formula & symmetry & theory & result \\
\hline
MgCu$_5$ & C2/m & DFT-r2SCAN & cell volume 148.8 Å³; number of formula units Z 2 \\
Li$_7$Mg$_3$Si$_2$ & P$\bar{3}$m1 & DFT-HSE06 & cell volume (Z = 1) 205.0 Å³ \\